First-principles data

formula	symmetry	theory	remark	result
α-cristobalite silicon dioxide	No. 96	MACE-MPA-0 (machine-learned potential)	-	unit cell volume 186.1 Å³; number of atoms in the cell 12
tetragonal Nb5Ge3	-	rev-vdW-DF2	-	volume of the unit cell (32 atoms) 531.5 Å³
Ga3Bi	No. 194	DFT-r2SCAN	-	unit cell volume (8 atoms) 182.5 Å³
antimony(III) oxyfluoride	No. 39	DFT-PBE	-	unit-cell volume 232.6 Å³; number of formula units Z 4; volume per atom 19.38 Å³
VW2NbSi8	No. 123	vdW-DF	-	volume of the conventional unit cell 171.7 Å³; number of atoms in the cell 12; volume per atom 14.31 Å³
Ru4CoNi2	No. 42	DFT-r2SCAN	-	unit-cell volume (Z = 4) 346.2 Å³
Y2CuSb4	No. 115	DFT-r2SCAN	-	cell volume V (Z = 1) 177.1 Å³
CoAl12	Im-3	DFT-PBEsol	-	cell volume 409.4 Å³; number of formula units Z 2
CdZnTe2	No. 156	r2SCAN+rVV10	-	conventional cell volume 125.2 Å³; number of atoms in the cell 4
HfCuZn	P-6m2	PET-OMat-S (machine-learned potential)	-	cell volume (3 atoms) 47.69 Å³
HfSnSe2Te2	No. 12	r2SCAN-L	doubtful: it relaxed to a cell whose proportions differ from the given one's by over 8%	cell volume 377.1 Å³; number of formula units Z 2
Mg2Hg5S7	No. 160	DFT-HSE06	-	unit cell volume (hexagonal axes, 42 atoms) 1050 Å³